Q: What does DFT (r2SCAN) give for Ba<sub>3</sub>CaPt (Pm-3m)?
A: The reflectance (450 nm) is 21 %, the reflectance (550 nm) is 59 %, the reflectance (633 nm) is 63 % and the reflectance (650 nm) is 65 %.

Q: What does DFT (r2SCAN) give for TiCuAl (Cmcm)?
A: The reflectance (450 nm) is 50 %, the reflectance (550 nm) is 50 %, the reflectance (633 nm) is 53 % and the reflectance (650 nm) is 54 %.

Task: estimate the DFT (r2SCAN) result for La<sub>2</sub>Pd<sub>6</sub>Ga (R-3m).
Answer: reflectance (450 nm) 51 %, reflectance (550 nm) 52 %, reflectance (633 nm) 48 % and reflectance (650 nm) 47 %

Q: What does DFT (r2SCAN) give for NbMo<sub>3</sub>B<sub>4</sub> (Amm2)?
A: The reflectance (450 nm) is 49 %, the reflectance (550 nm) is 52 %, the reflectance (633 nm) is 55 % and the reflectance (650 nm) is 56 %.